strontium selenite(0 0 1) in P2$_{1}$/m (18.7 Å film) was studied in HSE, where its ⟨d$_{NN}$⟩ equals 1.880 Å, its distance between the top and bottom atomic planes of the slab equals 17.16 Å and its shortest interatomic distance d$_{min}$ equals 1.676 Å.
Ge2SnSiO8 in Pmmm (+2% uniaxial strain along [001], other dimensions held) was studied in r²SCAN, where its ⟨d$_{NN}$⟩ equals 1.863 Å, its shortest O nearest-neighbour distance equals 1.755 Å and its distance from oxygen to the furthest atom in its first coordination sphere equals 2.054 Å.
Within r²SCAN, Si$_{3}$Ge$_{2}$Sn in I-4m2 (-3.6% uniaxial strain along [001], other dimensions held) is found to have a ⟨d$_{NN}$⟩ of 2.408 Å, a shortest Sn nearest-neighbour distance of 2.556 Å and a distance from tin to the furthest atom in its first coordination sphere of 2.556 Å.
ZrNbFe2P2 in Pmn21 (+4.5% shear strain between [001] and [010]) was studied in r²SCAN, where its ⟨d$_{NN}$⟩ equals 2.361 Å, its shortest Fe nearest-neighbour distance equals 2.217 Å and its distance from iron to the furthest atom in its first coordination sphere equals 2.534 Å.
Within r²SCAN, HfTaAl4 in F-43m (on the lattice of HfZrAl4) is found to have a ⟨d$_{NN}$⟩ of 2.788 Å and an average Ta-site bond length (16 nearest neighbors) of 3.130 Å.
wolframite-type magnesium molybdate(0 0 1) in P2/c (7.3 Å film) was studied in HSE, where its ⟨d$_{NN}$⟩ equals 1.811 Å, its distance between the top and bottom atomic planes of the slab equals 6.853 Å and its shortest interatomic distance d$_{min}$ equals 1.733 Å.
Within r²SCAN, ThCr2Si2-type BaRh$_{2}$As$_{2}$ (+2% uniaxial strain along [001], other dimensions held) is found to have a ⟨d$_{NN}$⟩ of 2.655 Å, a shortest As nearest-neighbour distance of 2.453 Å and a distance from arsenic to the furthest atom in its first coordination sphere of 2.453 Å.
A slab model of the (110) surface of Sc-Pt-Sn compound Sc$_{2}$PtSn (about 9 Å thick (on the ordered crystal's own axes), with Zr for the outermost Sc) was studied in GGA-PBEsol, where its ⟨d$_{NN}$⟩ equals 2.795 Å, its vertical height h between the lowest and highest atoms equals 7.559 Å and its distance from a substituted site to the nearest host atom in the film equals 2.791 Å.
Within HSE, the cadmium lead telluride Cd$_{3}$PbTe$_{4}$ in Pmm2 (on the lattice of Cd3HgTe4) is found to have a ⟨d$_{NN}$⟩ of 2.808 Å and an average Pb-site bond length (4 nearest neighbors) of 3.054 Å.
The (1 1 0) surface plane of La-Ni-Zn compound LaNi$_{3}$Zn$_{2}$ in Cmcm (6.1 Å film) was studied in r²SCAN, where its ⟨d$_{NN}$⟩ equals 2.426 Å, its distance between the top and bottom atomic planes of the slab equals 5.164 Å and its shortest interatomic distance d$_{min}$ equals 2.268 Å.
MgBeGeSiAs$_{4}$ in I-4 (on the lattice of MnBeGeSiAs4) was studied in r²SCAN, where its ⟨d$_{NN}$⟩ equals 2.346 Å and its average Mg-site bond length (4 nearest neighbors) equals 2.528 Å.
PdAl in P213 (+1.5% shear strain between [110] and [001]) was studied in r²SCAN, where its ⟨d$_{NN}$⟩ equals 2.556 Å, its shortest Pd nearest-neighbour distance equals 2.542 Å and its distance from palladium to the furthest atom in its first coordination sphere equals 3.019 Å.
The (11-20) surface plane of Pt-Cu-In compound Pt$_{2}$CuIn$_{4}$ in R-3m (10.7 Å film) was studied in r²SCAN, where its ⟨d$_{NN}$⟩ equals 2.651 Å, its distance between the top and bottom atomic planes of the slab equals 8.845 Å and its shortest interatomic distance d$_{min}$ equals 2.557 Å.
CuAu2 in C2/m (on the lattice of PdAu2) was studied in r²SCAN, where its ⟨d$_{NN}$⟩ equals 2.769 Å and its average Cu-site bond length (12 nearest neighbors) equals 2.854 Å.
Within r²SCAN, BaS2 in I4/mcm (+1.5% biaxial strain in the (001) plane, other dimensions held) is found to have a ⟨d$_{NN}$⟩ of 2.510 Å, a shortest S nearest-neighbour distance of 2.111 Å and a distance from sulfur to the furthest atom in its first coordination sphere of 2.111 Å.
ZrSn$_{2}$S$_{3}$Se$_{3}$ in P3m1 (+1.5% uniaxial strain along [11-20], other dimensions held) was studied in r²SCAN+D3(BJ), where its ⟨d$_{NN}$⟩ equals 2.615 Å, its shortest Sn nearest-neighbour distance equals 2.589 Å and its distance from tin to the furthest atom in its first coordination sphere equals 2.698 Å.